Calculated properties

Cs2TlF6 (Fm-3m) was studied in r2SCAN meta-GGA, where its states at the Fermi level per eV per atom of its element (Tl 6s) equals 0.00, its states at the Fermi level per eV per atom of its element (Tl 6p) equals 0.002 and its states at the Fermi level per eV per atom of its element (F 2p) equals 1.12.
Within HSE06+D3(BJ), C₉H₁₄F₆N₂O₄ (#4) is found to have a theoretical band gap of 6.71 eV.
Within HSE06 hybrid DFT, ScInN2 (Pmmn) is found to have a theoretical band gap of 2.91 eV.
VP₃O₉ (#19) was studied in r2SCAN+U, where its nearest neighbours (P–O) equals 1.48 Å and its nearest neighbours (V–O) equals 1.98 Å.
Within G0W0 with spin-orbit coupling, MgBeTeS (R3m) is found to have a theoretical band gap of 3.43 eV.
Pd₂IrMg₈ (#71) was studied in r2SCAN meta-GGA, where its elastic constant (C44) equals 45.9 GPa, its elastic constant (C55) equals 46.6 GPa and its elastic constant (C66) equals 42.8 GPa.
Within HSE06 hybrid DFT, GaSiCN (#156) is found to have a theoretical smallest direct gap of 4.130 eV.
PbHgCa (#194) was studied in r2SCAN meta-GGA, where its field gradient Vzz (Ca) equals 0.55 ×10²¹ V/m², its field gradient's asymmetry (Ca) equals 0.00, its quadrupole coupling size (Ca) equals 0.540 MHz, its highest NQR line (Ca) equals 0.116 MHz, its field gradient Vzz (Pb) equals -23.7 ×10²¹ V/m² and its field gradient's asymmetry (Pb) equals 0.00.
C₁₆H₁₉CrS₂ (#2) was studied in r2SCAN+rVV10, where its mean Bader charge (Cr) equals 1.31 e, its mean Bader charge (C) equals -0.08 e, its mean Bader charge (H) equals 0.04 e and its mean Bader charge (S) equals -0.41 e.
SnMgAg₂S₄ (#82) was studied in r2SCAN meta-GGA, where its compliances at 0 K (S11 + S12) equals 23.4 1/TPa, its compliances at 0 K (S13) equals -17.6 1/TPa and its compliances at 0 K (S33) equals 41.6 1/TPa.
Within r2SCAN meta-GGA, ZnNi₅Ti₆ (#12) is found to have a field gradient Vzz (Zn) of -3.38 ×10²¹ V/m², a field gradient's asymmetry (Zn) of 0.37, a quadrupole coupling size (Zn) of 9.96 MHz and a highest NQR line (Zn) of 2.91 MHz.
Within r2SCAN with HSE06 band edges, an Al vacancy (VAl) in AlGaO₃ (#155) is found to have an emission width at 300 K (electron capture at charge -2) of 0.77 eV.